Calculated properties

formula; space group; method; remark; result
Mn2PtPdNi2; P4/mmm, tetragonal; DFT (r2SCAN); -; "electronic density of states near the Fermi level (within about 0.2 eV) 0.558 states/eV per atom; spin polarization near EF -44.01 %; maximum site-projected spin moment 3.963 μB; mL (most magnetic element) 0.010 μB"
MoFe3; Pm-3m, cubic; r2SCAN+SOC; doubtful; "electronic density of states near the Fermi level (within about 0.2 eV) 0.604 states/eV per atom; maximum site-projected spin moment 1.653 μB; magnitude of the largest atomic orbital magnetic moment 0.040 μB"